Simulation summary

* orthorhombic cesium platinum telluride (Cs2PtTe2) [Immm, No. 71]: r²SCAN+rVV10 E_form -0.98 eV/atom
* MgZr [P4/mmm]: r2SCAN meta-GGA E_form 0.07 eV/atom
* tetragonal actinium bismuth telluride (AcBiTe) [P4/nmm, No. 129]: optB86b-vdW E_form -1.26 eV/atom
* HP3-silicon(IV) sulfide: r2SCAN meta-GGA E_form -0.77 eV/atom [experimental value: SiS2 (Ibam): formation enthalpy = -250.6 kJ/mol, or -0.8658 eV/atom (298 K)]
* tetragonal lithium zinc nitride (Li2ZnN2) [P42/nmc, No. 137]: r2SCAN meta-GGA E_form 0.13 eV/atom
* tetragonal ScCoBN [P4/nmm, No. 129]: r2SCAN meta-GGA E_form -1.16 eV/atom
* cubic ordered Cs0.75K0.25Br [Pm-3m, No. 221]: PET-OMAD-S (machine-learned potential) E_form -1.86 eV/atom
* orthorhombic CaTaF7 (calcium heptafluorotantalate) [Pmmn, No. 59]: HSE06 hybrid DFT E_form -3.67 eV/atom
* monoclinic IrO2F2 [Cc, No. 9]: r2SCAN meta-GGA E_form -1.07 eV/atom
* monoclinic SnICl [P21/c, No. 14]: HSE06+D3 E_form -0.83 eV/atom
* LiTi4CrBi2 [I4/mcm]: r2SCAN meta-GGA E_form -0.26 eV/atom
* monoclinic CN2S2Cl2 [P2/c, No. 13]: r²SCAN+D4 E_form 0.07 eV/atom
* perovskite KCuF3 [I4/mcm]: r2SCAN meta-GGA E_form -2.39 eV/atom
* tetragonal Na2Ag2TeSe [P4/nmm, No. 129], (2+2) SL: MS2 (remark: doubtful: it includes the strain energy of another functional's geometry) E_form -0.59 eV/atom
* monoclinic barium manganese oxide (Ba2MnO3) [C2/c, No. 15]: r2SCAN meta-GGA E_form -2.56 eV/atom
* half-Heusler TaCoSn [F-43m, No. 216]: PET-OMat-S (machine-learned potential) E_form -0.27 eV/atom